DFT results

Within HSE06 with independent particles, at long wavelengths, SnBi₂S₄ [Pnma, #62] (wavelength: 193) is found to have a long-wave refractive index by independent particles on HSE06's bands of 3.26 and a long-wave birefringence by independent particles on HSE06's bands of 0.350.